Compound; Space group; experiment; Method; Result
LaYSe3; Fddd; -; r²SCAN+rVV10; magnetic moment per atom 0.0 μB/atom
NbRhGa; P63/mmc; -; DFT-r2SCAN; "electric field gradient (EFG) V_zz at niobium nuclei 1.90 ×10²¹ V/m²; Nb-site field-gradient asymmetry parameter 0.00; magnitude of C_Q(Nb) 14.7 MHz; highest Nb NQR frequency 2.45 MHz; electric field gradient (EFG) V_zz at rhodium nuclei 4.31 ×10²¹ V/m²; Rh-site field-gradient asymmetry parameter 0.00"
gamma-MnO2; C2/m; MnO2 (β): band gap = 0.26 eV (thermal gap from intrinsic conduction, intrinsic conductivity vs temperature); GW (G0W0@r²SCAN); calculated band gap 1.5 eV
V3O5; P-1; -; r²SCAN+U; "vanadium 3d occupation number per atom 3.0; centroid of the occupied V 3d PDOS (E_VBM = 0) -3.09 eV; oxygen 2p occupation number per atom 5.0; centroid of the occupied O 2p PDOS (E_VBM = 0) -4.72 eV"